Compound & Space group & System & Theory & Remark & Valence band maximum below the vacuum level [eV] \\
\hline
RbLi2BiCl6 & R-3 & (11-20) surface, 6.6 Å film & LDA & doubtful: the cells may differ in a second way, such as a distortion that only some of them made, so their differences needn't come from the stated change & 7.2 \\